Computed values

[r2SCAN+rVV10] orthorhombic indium(II) selenide (InSe) (Pnnm, #58), at 300 K: median group velocity of heat-carrying phonons along the direction of highest thermal conductivity = 1.4 km s⁻¹, median τ_ph (heat carriers, highest-κ direction) = 26 ps
[r2SCAN meta-GGA] tetragonal Cu2HgSiSe4 (I-42m, #121) (remark: may be too low, without LO-TO splitting): maximum phonon wavenumber = 419 cm-1
[r2SCAN meta-GGA] rhombohedral SrLa2HfO6 (R3, #146): spontaneous polarisation = 62.3 μC/cm², upper bound on the polarization switching barrier = 36.7 meV atom⁻¹, upper limit on the depth of the polar energy well = 16.4 meV atom⁻¹, upper bound on the ideal switching field = 22.3 MV/cm, excess energy of the non-polar reference phase over the polar crystal = 16.4 meV atom⁻¹
[PBEsol, with the gap widened to HSE06's] orthorhombic BaCaSn (Pnma, #62): optical dielectric constant ε_∞ with the gap opened to match HSE06 = 16.5, ε_static (E_g widened to the HSE06 value) = 33.9
[r2SCAN+DMFT at 600 K, paramagnetic] monoclinic Ti3VO5 (Cm, #8), double counting: following, bands: r2scan, kelvin: 600: band gap of the paramagnetic state from DMFT = 0.0 eV, long-lived local magnetic moment (DMFT) = 2.15 μ_B, instantaneous local moment from dynamical mean-field theory = 2.48 μ_B
[r2SCAN meta-GGA] Y5IrAu4 (P4/mmm): optical dielectric constant (real part, 633 nm) = -2.8, ε″(633 nm) = 6.4
[r2SCAN meta-GGA] HfTa6Sn6 (P6/mmm): unscreened free-electron (Drude) plasma energy = 2.91 eV, unscreened plasma energy (minimum over polarisation directions) = 2.53 eV, lowest plasmon energy ħω_pl = 17.93 eV, solar absorptance at zero transmittance = 45 %, light transmittance τ_v of a 10 nm layer = 23 %, spectral extent of optical hyperbolicity = 0.00 eV
[r2SCAN meta-GGA] Fr2BaNb2O7 (C2/m): a-axis hole mass m_h,a = 2.1 m₀, b-axis hole effective mass = 2.2 m₀
[r2SCAN+U] orthorhombic MgFe2O5 (Cmcm, #63): root-mean-square displacement of Mg along one axis at 298 K = 0.075 Å, root-mean-square displacement of Fe along one axis at 298 K = 0.065 Å, root-mean-square displacement of O along one axis at 298 K = 0.085 Å
[r2SCAN meta-GGA] trigonal La2AgIn3 (P3m1, #156): shortest Ag–In distance = 2.88 Å, closest In–In contact distance = 2.96 Å, shortest La–Ag distance = 3.25 Å, shortest La–In distance = 3.30 Å
[r2SCAN meta-GGA] tetragonal Y4RuAu3 (P4/mmm, #123): imaginary part of the dielectric constant due to interband transitions at 0.5 eV = 63, imaginary part of the dielectric constant due to interband transitions at 0.75 eV = 37, imaginary part of the dielectric constant due to interband transitions at 1 eV = 22, imaginary part of the dielectric constant due to interband transitions at 1.25 eV = 15, imaginary part of the dielectric constant due to interband transitions at 1.5 eV = 11, imaginary part of the dielectric constant due to interband transitions at 2 eV = 11
[r2SCAN meta-GGA] tetragonal Li3Ac2InPb4 (P-4m2, #115): imaginary part of the dielectric constant due to interband transitions at 0.5 eV = 22, imaginary part of the dielectric constant due to interband transitions at 0.75 eV = 16, imaginary part of the dielectric constant due to interband transitions at 1 eV = 17, imaginary part of the dielectric constant due to interband transitions at 1.25 eV = 20, imaginary part of the dielectric constant due to interband transitions at 1.5 eV = 18, imaginary part of the dielectric constant due to interband transitions at 2 eV = 23